Computed values

When RbLiNbF6 [P-31c] is calculated with DFT-r2SCAN, the energy separation to the next valence band of the same spin is 0.00 eV.

When NaAg2CuCl6 [P1] is calculated with DFT-r2SCAN, the energy separation to the next valence band of the same spin is 0.12 eV.

When Fr2Na2IrO4 [C2/m] is calculated with DFT-r2SCAN, the energy separation to the next valence band of the same spin is 0.31 eV.

When Eu3RuO7 [Cmcm] is calculated with DFT-r2SCAN, the energy separation to the next valence band of the same spin is 0.00 eV.

When Li2PbNpSe4 [P2/m] is calculated with DFT-r2SCAN, the energy separation to the next valence band of the same spin is 0.02 eV.

We ran r²SCAN+U on MnGe2O6 [C2/c] and found that its energy separation to the next valence band of the same spin is 0.00 eV.

We ran r²SCAN+rVV10 on AgNpH2Cl8 [P-1] and found that its energy separation to the next valence band of the same spin is 0.07 eV.

When CeNiNpO6 [P-31c] is calculated with r²SCAN+U, the energy separation to the next valence band of the same spin is 0.00 eV and the energy spacing ΔE between the α- and β-spin valence-band tops is 0.22 eV.

We ran DFT-r2SCAN on Na3Cr3TiS8 [R-3m] and found that its energy separation to the next valence band of the same spin is 0.00 eV.

We ran r²SCAN+rVV10 on RbEuAsS3 [P21/c] and found that its energy separation to the next valence band of the same spin is 0.00 eV and its energy spacing ΔE between the α- and β-spin valence-band tops is 2.00 eV.

We ran DFT-r2SCAN on Cu3InO6 [Cmmm] and found that its energy separation to the next valence band of the same spin is 0.30 eV.

We ran r²SCAN+rVV10 on Cs2NaPuCl6 [I4/m] and found that its energy separation to the next valence band of the same spin is 0.23 eV and its energy spacing ΔE between the α- and β-spin valence-band tops is 2.59 eV.

When CaRuO4 [Pbcn] is calculated with DFT-r2SCAN, the energy separation to the next valence band of the same spin is 0.00 eV.

When HgInF6 [P-1] is calculated with DFT-r2SCAN, the energy separation to the next valence band of the same spin is 0.10 eV.

We ran DFT-r2SCAN on LaScIrO6 [P-31c] and found that its energy separation to the next valence band of the same spin is 0.04 eV.

We ran r²SCAN+rVV10 on RbBa2USe5 [Immm] and found that its energy separation to the next valence band of the same spin is 0.23 eV.

When Tl3La3NpS8 [R-3m] is calculated with r²SCAN+rVV10, the energy separation to the next valence band of the same spin is 0.00 eV.

We ran DFT-r2SCAN on AgPdF4 [P21/c] and found that its energy separation to the next valence band of the same spin is 0.00 eV.

We ran DFT-r2SCAN on Ga-1212 (Sr2PrCu2GaO7) and found that its energy separation to the next valence band of the same spin is 0.00 eV.

When RbPb2MoF8 [P2/m] is calculated with r²SCAN+U, the energy separation to the next valence band of the same spin is 0.00 eV.

We ran r²SCAN+U on Li5Ni5Sn2O12 [C2] and found that its energy separation to the next valence band of the same spin is 0.06 eV.

We ran r²SCAN+rVV10 on Tl2UOF5 [I4mm] and found that its energy separation to the next valence band of the same spin is 2.06 eV.

When TlCuScF6 [C2] is calculated with DFT-r2SCAN, the energy separation to the next valence band of the same spin is 0.68 eV and the energy spacing ΔE between the α- and β-spin valence-band tops is 0.51 eV.

When YMoO4 [C2/c] is calculated with r²SCAN+U, the energy separation to the next valence band of the same spin is 0.11 eV.